Simulation summary

formula & symmetry & functional & remark & result \\
\hline
co-substituted Cu10Sn3 (Co on 4/20 Cu sites, Bi on 2/6 Sn sites) & - & r²SCAN & it fails the test of stability & reaction volume change ΔV/V0 (elements → compound) -10.11 %; formation enthalpy 0.1363 eV/atom; E(compound) − E(competing phases) 0.1523 eV/atom \\
Ba2BiMgO6 & #225 & r²SCAN & - & E above hull 69 meV/atom; cohesive energy 4.69 eV/atom; D(EF) 0.55 per eV per atom; bare linear specific-heat coefficient γb 12.9 mJ/(mol K²); calculated density 6.90 g/cc; formation energy with SOC -2.131 eV/atom \\
V6Fe5Ru & Immm & r²SCAN & - & E above hull 107 meV/atom; cohesive energy 4.90 eV/atom; D(EF) 0.94 per eV per atom; bare linear specific-heat coefficient γb 26.6 mJ/(mol K²); calculated density 7.50 g/cc \\
Ag6BiF12 & #2 & r²SCAN & - & S_vib(50 K) 108 J/(mol K); S_vib(100 K) 264 J/(mol K); S_vib(200 K) 509 J/(mol K); S_vib(298 K) 676 J/(mol K); S_vib(600 K) 996 J/(mol K); S_vib(1000 K) 1233 J/(mol K) \\
HfVSi & #189 & PBEsol+DMFT & - & coefficient of the T-linear term in the electronic heat capacity 21.621 mJ/(mol K²) \\
LaRhCuZn & #160 & r²SCAN & - & E above hull 66 meV/atom; cohesive energy 4.16 eV/atom; D(EF) 0.46 per eV per atom; bare linear specific-heat coefficient γb 4.28 mJ/(mol K²); calculated density 7.87 g/cc \\
Ba4LaO5 & #79 & r²SCAN & - & E above hull 28 meV/atom; cohesive energy 5.46 eV/atom; D(EF) 0.21 per eV per atom; bare linear specific-heat coefficient γb 5.0 mJ/(mol K²); calculated density 6.29 g/cc \\
InNiSe2 & P-6m2 & PBEsol+DMFT & - & coefficient of the T-linear term in the electronic heat capacity 7.668 mJ/(mol K²) \\